| compound | symmetry | theory | wavelength of the reflectance dip [nm] | reflectance at the dip minimum [%] |
|---|---|---|---|---|
| CaCu<sub>4</sub>Sn<sub>2</sub> | I4/mcm | r2SCAN | 700 | 48 |
| YAu<sub>2</sub>Zn<sub>6</sub> | P4/mmm | r2SCAN | 450 | 61 |